crystal	symmetry	theory	worst-axis ρ_0λ [×10⁻¹⁶ Ω m²]
hexagonal CaPd3Ga2	No. 191	r2SCAN	60.2